Ca2Hf7O16 (R-3, #148), Cl_O, 18f site at (0.01, 0.29, 0.96), most favorable growth conditions for the defect
functional: r2SCAN with HSE06 band edges
defect formation energy at mid-gap: 0.79 eV

CdCu2Se3SiTe (Cm, #8), Al_Si, at the defect's most favorable μ limit
functional: r2SCAN with HSE06 band edges
defect formation energy at mid-gap: 0.29 eV

AgBaSe3Y (Cmcm, #63), Y_Ba, at the defect's most favorable μ limit
functional: r2SCAN+rVV10 with HSE06 band edges
defect formation energy at mid-gap: 1.44 eV

MgO5Te2 (Pbcn, #60), Nd_Te, at the defect's most favorable μ limit
functional: r2SCAN with HSE06 band edges
remark: further charges may be stable
defect formation energy at mid-gap: 1.86 eV

SSc2Se2 (C2/m, #12), Se_i, at the defect's most favorable μ limit
functional: r2SCAN with HSE06 band edges
defect formation energy at mid-gap: 1.64 eV

orthorhombic O12Sc2W3, Mg_Sc, at the defect's most favorable μ limit
functional: r2SCAN with HSE06 band edges
defect formation energy at mid-gap: 0.86 eV

Ga2O4Sr (P21/c, #14), Si_Ga, crystallographic site 4e at (0.26, 0.61, 0.93), synthesis conditions most favoring the defect
functional: r2SCAN with HSE06 band edges
remark: further charges may be stable
defect formation energy at mid-gap: -0.63 eV

AlSr2Te5Y (Cmc21, #36), Sr_Y, at the defect's most favorable μ limit
functional: r2SCAN+rVV10 with HSE06 band edges
remark: further charges may be stable
defect formation energy at mid-gap: 0.51 eV

CdMg2Se3 (Cc, #9), Cd_Se, 4a site (0.37, 0.09, 0.12), most favorable growth conditions for the defect
functional: r2SCAN+rVV10 with HSE06 band edges
defect formation energy at mid-gap: 2.41 eV

Ca5P8 (C2/m, #12), As_P, Wyckoff position 4i (0.28, 0, 0.74), at the chemical potential limit that most favours the defect
functional: r2SCAN with HSE06 band edges
defect formation energy at mid-gap: -0.02 eV

Mg2CdZn2Te5 (I-4m2), Li on Cd's site, in the growth that favours it most
functional: r2SCAN+rVV10 with HSE06 band edges
remark: further charges may be stable
defect formation energy at mid-gap: 0.05 eV

O14P5Sb (Pnma, #62), F_O, 4c site (0.47, 0.25, 0.17), most favorable growth conditions for this defect
functional: r2SCAN with HSE06 band edges
remark: further charges may be stable
defect formation energy at mid-gap: 0.44 eV

delafossite AlCuO2 (R-3m, #166), Mn_Cu, at the defect's most favorable μ limit
functional: r2SCAN with HSE06 band edges
defect formation energy at mid-gap: 2.00 eV

S9Sb8Se3 (P-1, #2), F_Se, Wyckoff position 2i (0.27, 0.3, 0.29), at the chemical potential limit that most favours the defect
functional: r2SCAN+rVV10 with HSE06 band edges
defect formation energy at mid-gap: 0.35 eV

AlInMgTe4 (I-4, #82), Sc_Mg, at the defect's most favorable μ limit
functional: r2SCAN+rVV10 with HSE06 band edges
defect formation energy at mid-gap: 1.03 eV

Cu2S4SnZn (Pmn21, #31), Al_Sn, at the defect's most favorable μ limit
functional: r2SCAN with HSE06 band edges
defect formation energy at mid-gap: 0.27 eV

SrCa3Ge2 (Pmc21), B on Ge's site, site 2a at 0 0.36 0.76, in the growth that favours it most
functional: r2SCAN with HSE06 band edges
defect formation energy at mid-gap: 1.87 eV

Ca3SrTe4 (Cmmm, #65), I_Te, Wyckoff position 4i (0, 0.25, 0), at the chemical potential limit that most favours the defect
functional: r2SCAN+rVV10 with HSE06 band edges
defect formation energy at mid-gap: -0.98 eV

Mo2O11P2 (Pnma, #62), V_O, 4c site (0.05, 0.25, 0.08), most favorable growth conditions for this defect
functional: r2SCAN with HSE06 band edges
remark: further charges may be stable
defect formation energy at mid-gap: 0.45 eV

Ga2Se2Te (I41md, #109), F_Se, at the defect's most favorable μ limit
functional: r2SCAN+rVV10 with HSE06 band edges
defect formation energy at mid-gap: 1.49 eV

half-Heusler RuSbTa, V_Sb, at the defect's most favorable μ limit
functional: r2SCAN with HSE06 band edges
remark: further charges may be stable
defect formation energy at mid-gap: 4.96 eV

Br10PdY6 (P-1, #2), O_Br, Wyckoff position 2i (0.45, 0.82, 0.09), at the chemical potential limit that most favours the defect
functional: r2SCAN+rVV10 with HSE06 band edges
remark: further charges may be stable
defect formation energy at mid-gap: 1.24 eV

Cd3MgTe4 (I-42m, #121), Al_Mg, at the defect's most favorable μ limit
functional: r2SCAN+rVV10 with HSE06 band edges
defect formation energy at mid-gap: -0.10 eV

CClLaN2 (P21/m, #11), S_N, Wyckoff position 2e at (0.12, 0.25, 0.88), chemical potentials fixed by the host's decomposition products
functional: r2SCAN with HSE06 band edges
defect formation energy at mid-gap: 3.26 eV